ZnBeTe2 (P-4m2); r2SCAN+rVV10; pressure coefficient of the band gap dE_g/dP: -33.3 meV/GPa; calculated volumetric deformation potential of the energy gap: 1.88 eV; calculated derivative of the smallest direct gap with respect to ln V: 1.70 eV; bulk modulus: 56.5 GPa
K$_2$GdF$_5$ (Pnma); r2SCAN meta-GGA; pressure coefficient of the band gap dE_g/dP: 11.9 meV/GPa; calculated volumetric deformation potential of the energy gap: -0.45 eV; calculated derivative of the smallest direct gap with respect to ln V: -0.44 eV; normalized volume derivative of the magnetic moment, (V/M)(dM/dV): 0.00; bulk modulus: 38.0 GPa
Ca$_2$Ge$_3$O$_8$ (C2/m); r2SCAN meta-GGA; pressure coefficient of the band gap dE_g/dP: 49.5 meV/GPa; calculated volumetric deformation potential of the energy gap: -7.26 eV; calculated derivative of the smallest direct gap with respect to ln V: -7.85 eV; bulk modulus: 147 GPa
Cs2SrP2O7 (C2/c); r2SCAN meta-GGA; pressure coefficient of the band gap dE_g/dP: 113 meV/GPa; calculated volumetric deformation potential of the energy gap: -5.37 eV; calculated derivative of the smallest direct gap with respect to ln V: -5.37 eV; bulk modulus: 47.5 GPa